scandium niobium gallium carbide (ScNbGaC) (P-6m2, hexagonal) by r2SCAN meta-GGA → volume of the unit cell (Z = 2) 123.5 Å³
L12 Cu3Ag by EAM (force field) → unit cell volume (4 atoms) 53.08 Å³
TiPdGeSi (Pmn21) by optPBE-vdW → unit cell volume 132.0 Å³, number of formula units Z 2
Zn5S4Te (P3m1, trigonal) by DFT (PBEsol) → conventional cell volume 416.8 Å³, number of formula units Z 2, volume per atom 20.84 Å³